First-principles data

- Sr3Cu2Be2As4 [P-3m1]: r2SCAN unit cell volume (Z = 1) 232.1 Å³
- cubic calcium titanium oxide: PBE unit cell volume (5 atoms) 58.82 Å³